mBEEF gives cubic ScPdAgZn [F-43m, cubic] a cell volume V (16 atoms) of 266.7 Å³. CHGNet 0.3.0 (machine-learned potential) gives cubic InMnF4 [P-43m, cubic] (remark: not the ground state) a unit-cell volume (Z = 1) of 113.4 Å³ and a volume per atom of 18.90 Å³. r2SCAN+D3(BJ) gives LuTaO4 [P2/c] a cell volume V of 141.1 Å³, a number of formula units Z of 2 and a volume per atom of 11.76 Å³. LDA gives BaO2 [C2/m] a cell volume V (6 atoms) of 94.16 Å³. r²SCAN gives orthorhombic Li2TaO3 [Immm, orthorhombic] a unit cell volume of 109.2 Å³, a number of atoms in the cell of 12 and a volume per atom of 9.100 Å³. SevenNet-l3i5 (machine-learned potential) gives LuSb2O4Cl [P4/mmm] a volume of the unit cell of 124.9 Å³ and a number of atoms in the cell of 8. GGA-PBEsol gives Cs2Ge2Cl3Br3 [P-4m2] a unit cell volume (10 atoms) of 305.8 Å³. r²SCAN gives α-PbO2-type TiO2 a unit cell volume (Z = 4) of 122.6 Å³. r2SCAN+rVV10 gives BPS4 [I222] a cell volume (Z = 2) of 259.7 Å³. PBE+D2 predicts that rhombohedral NbMo [R-3m, rhombohedral] has a unit-cell volume (hexagonal axes, Z = 3) of 103.4 Å³. r²SCAN gives La3Co4Si4 [Immm] a unit cell volume of 403.0 Å³, a number of atoms in the cell of 22 and a volume per atom of 18.32 Å³. HSE06+D3 gives tetragonal Ba2AsF [I-42d, tetragonal] a unit cell volume (Z = 4) of 469.1 Å³. r²SCAN gives CrB-type NbB [Cmcm] a unit cell volume (Z = 4) of 91.36 Å³. r²SCAN gives rhombohedral KRuO3 [R-3c, rhombohedral] a volume of the conventional unit cell (hexagonal axes, 60 atoms) of 873.0 Å³. GGA-PBEsol gives Ta2W2Ru [Fmmm] a conventional cell volume (20 atoms) of 319.4 Å³. PET-OMat-S (machine-learned potential) predicts that orthorhombic Sr2InBi5 [Cmmm, orthorhombic] has a volume of the unit cell (Z = 2) of 516.2 Å³.